Calculated properties

Calculations on type-I clathrate elemental tin [Pm-3n, #223] with HSE yield a unit cell volume of 1819 Å³ and a number of atoms in the cell of 46.
Calculations on WRePt2 [P4/mmm] with GGA-PBE yield a cell volume (Z = 1) of 61.28 Å³ and a volume per atom of 15.32 Å³.
Calculations on platinum monogermanide [P4/nmm, #129] with GGA-PBEsol yield a cell volume V of 62.97 Å³ and a number of atoms in the cell of 4.
Calculations on Mg3Nb2S8 [C2/m, #12] with SevenNet-l3i5 (machine-learned potential) yield a unit-cell volume of 591.2 Å³ and a number of atoms in the cell of 26.